Simulation summary

At the PET-OMat-S (machine-learned potential) level, Nb2PtNi [#123] shows an elastic constant C44 of 120.0 GPa and a Poisson's ratio (Hill average) of 0.308.
At the DFT-PBEsol level, Ga2AlAs2Bi [#156] (lattice parameters set to Ga2AlAs2Sb values) shows an elastic constant C44 of 23.11 GPa, a Poisson's ratio (Hill average) of 0.321, a longitudinal speed of sound in a polycrystal of 4.154 km/s, a transverse speed of sound in a polycrystal of 2.133 km/s and an elastic Debye temperature of 244.0 K.